Computed values

r2SCAN run on ScGe3Te (P-3m1), temperature: 1100, phases: both finished: ΔH_fus at 1100 K (AIMD) = 128.5 kJ/mol, AIMD melt density at 1100 K = 4.89 g/cm3, g(EF) of the melt at T = 1100 K from ab initio MD = 0.41 per eV and atom, AIMD crystal volume at 1100 K = 26.87 Å³/atom